Calculated properties

We ran r²SCAN with HSE06's shift on (HfO2)0.575(Y2O3)0.149(SiO2)0.276 glass (remark: a learned potential made the glass) and found that its theoretical Tauc band gap is 5.73 eV and its index of refraction at 633 nm is 1.933. When amorphous Si53Ba36Al11 oxide is calculated with r²SCAN with HSE06's shift (remark: a learned potential made the glass), the theoretical Tauc band gap is 6.044 eV and the index of refraction at 633 nm is 1.642. When (HfO2)0.72(TiO2)0.28 glass is calculated with r²SCAN with HSE06's shift (remark: a learned potential made the glass), the theoretical Tauc band gap is 4.210 eV and the index of refraction at 633 nm is 2.191. When (HfO2)0.817(Ta2O5)0.183 glass is calculated with r²SCAN with HSE06's shift (remark: a learned potential made the glass), the theoretical Tauc band gap is 5.006 eV and the index of refraction at 633 nm is 2.122. We ran r²SCAN with HSE06's shift on (SiO2)0.571(B2O3)0.243(Al2O3)0.186 glass (remark: a learned potential made the glass) and found that its theoretical Tauc band gap is 7.060 eV and its index of refraction at 633 nm is 1.468. We ran r²SCAN with HSE06's shift on amorphous Al34Nb11Te55 oxide (remark: a learned potential made the glass) and found that its theoretical Tauc band gap is 3.805 eV and its index of refraction at 633 nm is 1.992. When Ge32As29Se39 glass is calculated with r²SCAN with HSE06's shift (remark: a learned potential made the glass; this method failed a lab check: Tauc gap, between like materials), the theoretical Tauc band gap is 1.05 eV. When (La2O3)0.527(HfO2)0.275(SiO2)0.198 glass is calculated with r²SCAN with HSE06's shift (remark: a learned potential made the glass), the theoretical Tauc band gap is 5.367 eV and the index of refraction at 633 nm is 2.005.